Simulation summary

According to DFT-HSE06, RuIr2Zn6Pd3 (Cmmm) has a cell volume of 332.0 Å³ and a number of atoms in the cell of 24.
At the PET-OMat-S (machine-learned potential) level, YCoGa5 (P4/mmm, tetragonal) shows a cell volume (Z = 1) of 122.4 Å³ and a volume per atom of 17.48 Å³.
At the rev-vdW-DF2 level, NbBSe (R-3m) shows a cell volume (hexagonal axes, Z = 6) of 270.8 Å³ and a volume per atom of 15.05 Å³.
At the r²SCAN+D3(BJ) level, W2SSe2Te (P3m1, trigonal) shows a cell volume of 125.5 Å³ and a number of formula units Z of 1.